Simulation summary

| formula | space group | case | functional | remark | surface energy [J/m2] |
|---|---|---|---|---|---|
| (100)-oriented NiPS surface | P2₁/c, No. 14 | 11.0 Å film | HSE06 | doubtful: it includes the strain energy of another functional's geometry | 0.22 |
| Sr2MgMn2P2O2 | P-3m1 | (0001) surface | r2SCAN | may be polar | 0.59 |
| (001)-oriented Zr₅N₂ surface | C2/c, No. 15 | - | r2SCAN | - | 2.21 |
| (202̄1)-oriented SrMg₂N₂ surface | P3̄m1, No. 164 | - | r²SCAN+rVV10 | - | 1.20 |
| (001)-oriented PbVO₃Cl surface | Pnma, No. 62 | 10.7 Å film | r²SCAN+rVV10 | - | 0.39 |
| (100)-oriented ErPtZn surface | Pnma, No. 62 | terminated by Er over Zn | r2SCAN | - | 1.44 |
| (110)-oriented barium sulphate surface | P4̄3m, No. 215 | - | r2SCAN | perhaps lowered by a distortion | 0.49 |
| CuSbS2 | C2/c | (001) surface, 10.6 Å film | HSE06 | doubtful: it includes the strain energy of another functional's geometry | -0.01 |
| (001)-oriented LaRuIn₄ surface | Pmma, No. 51 | 14.8 Å film | r2SCAN | - | 0.97 |
| (0001)-oriented Bi₄In₂S₉ surface | P3̄c1, No. 165 | terminated by Bi over 3 S and In | r²SCAN+rVV10 | - | 0.39 |
| (111)-oriented double perovskite Ba₂YBiO₆ surface | - | terminated by a half layer of Bi over BaO₃ | r2SCAN | - | 1.67 |
| (011̄2)-oriented RaPb₂TeSe₂ surface | P3̄m1, No. 164 | - | r²SCAN+rVV10 | - | 0.35 |
| Hg3BeSe4 | I-42m | (110) surface | r²SCAN+rVV10 | - | 0.38 |
| (101̄1)-oriented Ta₂H₃ surface | R3̄c, No. 167 | - | r2SCAN | - | 0.62 |
| (211)-oriented ErNiB₄ surface | Pbam, No. 55 | terminated by ErNiB₄ over ErNiB₄ | r2SCAN | - | 1.98 |
| BiO2 | C2/c | (110) surface | r2SCAN | - | 0.65 |